Calculated properties

tetragonal AuMnSb in I-4m2, No. 119 was studied in LAK, where its net magnetic moment per f.u. equals 0.00 Bohr magnetons.
Within GGA-PBE, Tl5Nb2S4Cl9 in Immm is found to have a net magnetic moment per f.u. of 0.00 Bohr magnetons.
Within PBE+D3, delafossite cuprous ferrite in R-3m, No. 166 (remark: in its own antiferromagnetic order) is found to have a net magnetic moment per f.u. of 0.00 Bohr magnetons.
Within HSE, monoclinic Ca3MoO6 in P21/c, No. 14 is found to have a net magnetic moment per f.u. of 0.00 Bohr magnetons.
Within r²SCAN, orthorhombic B2MoNi in Pnma, No. 62 is found to have a net magnetic moment per f.u. of 0.00 Bohr magnetons.
monoclinic STe5 in C2, No. 5 was studied in HSE, where its net magnetic moment per f.u. equals 0.00 Bohr magnetons.
tetragonal C2Co3Li2Ni3 in P-4m2, No. 115 was studied in r²SCAN (remark: another spin order may be lower), where its net magnetic moment per f.u. equals 5.27 Bohr magnetons.
tetragonal CoNbRu3Ti3 in P4mm, No. 99 was studied in GGA-PBEsol (remark: another spin order may be lower), where its net magnetic moment per f.u. equals 1.48 Bohr magnetons.
Within r²SCAN, orthorhombic CsNiPu2S4 in Cmcm, No. 63 is found to have a net magnetic moment per f.u. of 9.00 Bohr magnetons.
Within DFT-LDA, tetragonal AlFeLa2O6 in P4/mmm, No. 123 (remark: doubtful; another spin order may be lower) is found to have a net magnetic moment per f.u. of 2.5 Bohr magnetons.
Within r²SCAN, tetragonal CuMnZn6 in P4/mmm, No. 123 is found to have a net magnetic moment per f.u. of 3.60 Bohr magnetons.
stannite-type CuMn2InSe4 in I-42m was studied in TASK, where its net magnetic moment per f.u. equals 0.00 Bohr magnetons.
Within r2SCAN+U, trigonal Cl6NaVW in P312, No. 149 is found to have a net magnetic moment per f.u. of 6.00 Bohr magnetons.
Within r²SCAN, MnGeTe3 in R-3 is found to have a net magnetic moment per f.u. of 4.0 Bohr magnetons.
monoclinic AgCo8Pd in C2/m, No. 12 was studied in GGA-PBEsol (remark: another spin order may be lower), where its net magnetic moment per f.u. equals 13.64 Bohr magnetons.
Sr2K2NiO2Se2 in I4/mmm was studied in PBEsol+U (remark: another spin order may be lower), where its net magnetic moment per f.u. equals 2.00 Bohr magnetons.
hexagonal ReS6Ta3 in P63/mcm, No. 193 was studied in r²SCAN, where its net magnetic moment per f.u. equals 0.00 Bohr magnetons.
Within HSEsol, tetragonal Cu2FePd in I-4m2, No. 119 (remark: another spin order may be lower) is found to have a net magnetic moment per f.u. of 3.49 Bohr magnetons.
Within r²SCAN, tetragonal AlAuMg in P4/nmm, No. 129 is found to have a net magnetic moment per f.u. of 0.00 Bohr magnetons.
Within PBE+U, rhombohedral K2NiO6Te2 in R-3m, No. 166 is found to have a net magnetic moment per f.u. of 0.00 Bohr magnetons.
Within r2SCAN+rVV10, rhombohedral AlBr3Hg3Te3 in R3, No. 146 is found to have a net magnetic moment per f.u. of 0.00 Bohr magnetons.
monoclinic BaLiO12Si4V2 in P21/m, No. 11 was studied in r2SCAN+U, where its net magnetic moment per f.u. equals 0.00 Bohr magnetons.
Within r²SCAN, triclinic B3Ni3Sr in P-1, No. 2 is found to have a net magnetic moment per f.u. of 0.00 Bohr magnetons.
tetragonal GeMoNb2O10 in P-4, No. 81 was studied in r2SCAN+rVV10, where its net magnetic moment per f.u. equals 0.00 Bohr magnetons.